DFT results

Task: estimate the r²SCAN result for Ca2InIr2Sn3 (space group Cm) (remark: metallic, and in good metals electrons carry most of the heat).
Answer: bulk over shear modulus 1.99, longitudinal sound speed 4.00 km/s, transverse sound speed 2.20 km/s, mean sound speed 2.45 km/s, Debye temperature 259 K and minimum lattice thermal conductivity 0.59 W/(m K)

Q: What does r²SCAN give for Ir6RhSc (space group Fm-3m) (remark: metallic, and in good metals electrons carry most of the heat)?
A: The bulk over shear modulus is 1.64, the longitudinal sound speed is 5.49 km/s, the transverse sound speed is 3.18 km/s, the mean sound speed is 3.53 km/s, the Debye temperature is 431 K and the minimum lattice thermal conductivity is 1.1 W/(m K).